{"formula": "FeAlTiO5", "sg": "C2/m", "case": "double counting: following, bands: pbesol, kelvin: 600", "xc": "PBEsol+DMFT at 600 K", "proportion of states on the magnetic ions at that gap's poorer edge [%]": 0.00}
{"formula": "FeO2", "sg": "P42/mnm", "case": "double counting: following, bands: pbesol, kelvin: 600", "xc": "PBEsol+DMFT at 600 K", "proportion of states on the magnetic ions at that gap's poorer edge [%]": 58}